Formula; Space group; System; Theory; Remark; Substitutional energy [eV]
Ta2WMoSe8; P-6m2; Cl substituting for Se (site 2 of 4), 1 in 32; rMS-RPBEl; doubtful: it includes the strain energy of another functional's geometry; 1.1